LiZnPS₄ (lithium zinc thiophosphate) (space group I4̄, tetragonal) / r²SCAN+rVV10 / unit-cell volume: 292.3 Å³ / number of formula units Z: 2
IrPd₄Zn₅ (space group P4/mmm, tetragonal) / r²SCAN / unit-cell volume (10 atoms): 138.2 Å³
Ga3B2P5 (space group Imm2) / PET-MAD-S 1.6+D3(BJ) (machine-learned potential) / unit-cell volume: 322.8 Å³ / number of formula units Z: 2
Co2BeGe (space group P-6m2) / r²SCAN / unit-cell volume (4 atoms): 43.80 Å³
HfWO₄ (space group P2/c, monoclinic) / r²SCAN / unit-cell volume (Z = 2): 142.6 Å³
Ta₂Pd₉Cu (space group P4/mmm, tetragonal) / r²SCAN / unit-cell volume: 178.9 Å³ / number of formula units Z: 1
PdCoGeSi (space group Pm) / PBE / unit-cell volume (8 atoms): 113.5 Å³
MgZn3S3Se (space group R3m) / r²SCAN / unit-cell volume (hexagonal axes): 506.7 Å³ / number of formula units Z: 3 / volume per atom: 21.11 Å³
Ag3CuNi2Sn2 (space group Amm2) / PET-OMat-S (machine-learned potential) / unit-cell volume (Z = 2): 261.7 Å³ / volume per atom: 16.36 Å³
LaMo2SbO9 (space group C2/c) / HSE06 / unit-cell volume: 1808 Å³ / number of formula units Z: 8 / volume per atom: 17.38 Å³
3R-copper(I) aluminate / r²SCAN / unit-cell volume (hexagonal axes, Z = 3): 118.7 Å³ / volume per atom: 9.896 Å³
Y₃Fe₅O₁₂ (yttrium iron garnet) (space group Ia3̄d, cubic) / r²SCAN+D3 / unit-cell volume (160 atoms): 1870 Å³
Ir3Co5Si8 (space group Cm) / MACE-MPA-0 (machine-learned potential) / unit-cell volume (Z = 2): 410.3 Å³
AlBa2NbO6 (space group P4/mmm) / r²SCAN / unit-cell volume (10 atoms): 128.7 Å³
Ba2GaBiSb (space group Pmmn) / r²SCAN+rVV10 / unit-cell volume (Z = 2): 378.1 Å³
Cr4GaTe4Se4 (space group F-43m) / MS1 (remark: doubtful: the run may have ended in a false, metastable or unconverged electronic or spin state) / unit-cell volume (Z = 4): 1127 Å³ / volume per atom: 21.67 Å³
Mg₂Zn (space group P6̄m2, hexagonal) / MACE-MPA-0 (machine-learned potential) / unit-cell volume: 121.1 Å³ / number of atoms in the cell: 6 / volume per atom: 20.18 Å³
RbAgZnO₂ (space group I4mm, tetragonal) / r²SCAN / unit-cell volume (10 atoms): 186.5 Å³
LaLuAu4Cd2 (space group P4/mmm) / r²SCAN / unit-cell volume (8 atoms): 172.6 Å³ / volume per atom: 21.58 Å³
Ni₂CuAl₂ (space group P3m1, trigonal) / r²SCAN+rVV10 / unit-cell volume (5 atoms): 64.75 Å³ / volume per atom: 12.95 Å³
In₃NAsSb (space group Cm, monoclinic) / r²SCAN / unit-cell volume (12 atoms): 309.5 Å³ / volume per atom: 25.80 Å³
LiBiCu₂O₄ (space group P4/nmm, tetragonal) / r²SCAN / unit-cell volume (Z = 2): 199.4 Å³
antifluorite dipotassium telluride / PET-MAD-S 1.6+D3(BJ) (machine-learned potential) / unit-cell volume: 527.0 Å³ / number of atoms in the cell: 12
Ni6Pd2Sn3Sb (space group Pmm2) / r²SCAN / unit-cell volume: 192.8 Å³ / number of atoms in the cell: 12